DFT results

formula	space group	case	method	remark	result
Co2SrO3	Cmmm	sheared by +2.25% between the [001] and [010] axes	HSE06	doubtful	largest on-site spin moment 0.935 Bohr magnetons
NaCs2BrF6	I4/mmm	-	r2SCAN	-	E above hull 33 meV per atom; E_coh per atom 3.08 eV atom⁻¹; theoretical density 4.16 g cm⁻³
MgNiIn4	P4/mmm	(111) surface, no spin	r2SCAN+rVV10	perhaps lowered by a distortion	surface energy γ 0.82 J m⁻²
Al2NP	P3m1	under 3 GPa	PBEsol	-	lowest zone-center optical phonon frequency (negative if imaginary) 57.45 cm⁻¹